First-principles data

Hg2Ge2As3P (201) (space group C2) | RPBE (remark: relaxed again to a volume 9% larger than its try's) | RPBE adsorption energy of H: 0.04 eV
Li$_4$PtAg$_4$Sn$_3$ (space group No. 157), slab: large | RPBE | RPBE adsorption energy of H: 0.16 eV | RPBE adsorption energy of S: -1.14 eV | hydrogen adsorption energy minus sulfur adsorption energy calculated with the RPBE functional: 1.29 eV
AgGaTeSe (space group No. 9), (010) surface | RPBE (remark: relaxed again to a volume 10% larger than its try's) | RPBE adsorption energy of H: 0.75 eV